First-principles data

Compound & Symmetry & System & experiment & Functional & Remark & Result \\
\hline
PbZrO$_3$ & P4mm, tetragonal & - & PbZrO3 (Pbam): refractive index = 2.2 (at 589 nm, greatest principal value), refractive index = 2.16 (at 589 nm, least principal value) & r2SCAN & - & refractive indices for light polarised (across c) 2.375; refractive indices for light polarised (along c) 2.314 \\
Rb$_2$FeO$_4$ & Pnma, orthorhombic & - & - & r²SCAN+U & - & mean Bader basin volume (Rb) 25.0 Å³; mean Bader basin volume (Fe) 7.5 Å³; mean Bader basin volume (O) 17.5 Å³ \\
C$_3$H$_8$N$_4$O$_2$ & P2$_1$/c, monoclinic & - & - & r²SCAN+rVV10 shifted to the HSE06 gap & - & onset of direct absorption at 1 per μm 4.51 eV; computed onset above band gap 0.04 eV; onset of direct absorption at 10 per μm 4.59 eV; direct absorption at 589 nm 0.00 per μm; efficiency of an ideal solar cell 0.5 μm thick by direct absorption 0.0 % \\
Y$_3$InGa$_3$ & C2/m, monoclinic & - & - & r2SCAN & - & electrons per atom (filled shells, Ga 4s) 1.1; band centre from the Fermi level (filled shells, Ga 4s) -6.44 eV; electrons per atom (filled shells, Ga 4p) 2.4; band centre from the Fermi level (filled shells, Ga 4p) -2.29 eV \\
FrAm(SO$_4$)$_2$ & P$\bar{1}$, triclinic & - & - & r2SCAN & - & other spins edge below the valence band top 1.79 eV; other spins edge above the conduction band bottom 2.56 eV \\
Fddd Ag$_2$SO$_4$(111) covered by Fm$\bar{3}$m Ir(110) & - & - & - & r²SCAN+rVV10 with HSE06 band edges & this method failed a lab check: a barrier's change between two metals on one substrate & electron barrier 1.19 eV; hole barrier 1.97 eV \\
La$_5$InTe$_4$ & I4/m, tetragonal & - & - & r²SCAN+rVV10 & - & magnetic moment 0.0 μB per atom \\
Sn$_3$Ge$_2$Si$_7$ & P3m1, trigonal & point defect P$_{\mathrm{Si}}$ (site 7 of 7), substituted fraction x = 1/21 & - & PBEsol & - & substitution energy -0.1 eV \\
YMg$_3$Pd$_4$ & P4/mmm, tetragonal & - & - & r2SCAN & - & states at the Fermi level 0.31 per eV per atom \\
InMoO$_4$F & C2/m, monoclinic & hole carriers & - & HSE06+SOC & The holes are so heavy that they may hop rather than move in bands, which the calculation assumes & highest power factor over relaxation time (300 K) 14 ×10¹⁰ W/(m K² s); highest power factor over relaxation time (600 K) 19 ×10¹⁰ W/(m K² s); highest power factor over relaxation time (900 K) 18 ×10¹⁰ W/(m K² s) \\
stannite-type Cu$_2$FeGeSe$_4$ & - & - & - & r2SCAN & - & electrons per atom (filled shells, Cu 3d) 9.8; band centre from the valence band top (filled shells, Cu 3d) -2.04 eV; electrons per atom (filled shells, Fe 3d) 6.4; band centre from the valence band top (filled shells, Fe 3d) -3.08 eV; electrons per atom (filled shells, Ge 4s) 1.4; band centre from the valence band top (filled shells, Ge 4s) -9.79 eV \\
As-terminated ErAs(001)/GaAs(001) heterointerface with Zn substituted for Ga & - & areal density 1.56 × 10¹⁴ cm⁻² & - & HSE06 & the Fermi level reaches a band edge; a coarse k-mesh; an idealized interface; the same calculation in r2SCAN failed its lab check on Si and Ge & shift of the electron barrier (doped less clean) 0.01 eV \\